Calculated properties

* barium niobium oxide BaNb$_4$O$_6$ (P4/mmm, no. 123): r2SCAN thermal expansion coefficient along the a axis at 300 K 5.6 10⁻⁶/K, axial thermal expansivity (1/b)(db/dT) at 300 K 5.6 10⁻⁶/K, coefficient of thermal expansion (CTE) in the c direction at 300 K 8.6 10⁻⁶/K
* lanthanum manganese germanide LaMn$_2$Ge$_2$ (I4/mmm, no. 139): r2SCAN thermal expansion coefficient along the a axis at 300 K 10.1 10⁻⁶/K, axial thermal expansivity (1/b)(db/dT) at 300 K 10.1 10⁻⁶/K, coefficient of thermal expansion (CTE) in the c direction at 300 K 18.4 10⁻⁶/K